Calculations on Ag vacancy in CaAgScS3 [P21/m] (in the growth that favours it most) with r2SCAN with HSE06 band edges (remark: further charges may be stable) yield a defect formation energy E^f for a mid-gap Fermi level of -0.60 eV.